DFT results

## rock-salt HfC (Fm$\bar{3}$m)
r2SCAN results
energy given off on taking up solid Mg: 0.00 eV per Mg atom
mass that the first step takes up as Mg: 0.0 %

## NdMg$_{2}$Si$_{2}$ (neodymium magnesium silicide) (P4/mmm)
r2SCAN results
energy given off on taking up solid Mg: 0.05 eV per Mg atom
mass that the first step takes up as Mg: 4.9 %